Simulation summary

| compound | space group | system | theory | remark | surface energy γ [J m⁻²] |
|---|---|---|---|---|---|
| ZnAg2Ba6(153) | Fmmm, #69 | - | r2SCAN+rVV10 | - | 0.51 |
| π-SnSe | P213 | (100) surface | r2SCAN+rVV10 | perhaps lowered by a distortion | 0.40 |